Computed values

Task: estimate the r²SCAN result for Zr3Au [P4/mmm].
Answer: lowest zone-centre optic mode frequency (negative when imaginary) 80.04 cm⁻¹, average linear thermal expansion coefficient at 300 K 9.210 ppm/°C, Grüneisen constant γ at 300 K 1.659, isobaric heat capacity Cp at T = 300 K 99.92 J/(mol K) and 298.15 K entropy 165.68 J/(mol K)

Q: What does r²SCAN give for Hf3Zn [Pm-3m]?
A: The energy above the ground-state hull is 88 meV/atom, the cohesive energy is 5.20 eV atom⁻¹, the density of states at the Fermi energy is 0.57 per eV per atom, the γ_band is 5.40 mJ/(mol K²), the volumetric mass density is 12.64 g/cc and the formation enthalpy with spin-orbit coupling is -0.057 eV atom⁻¹.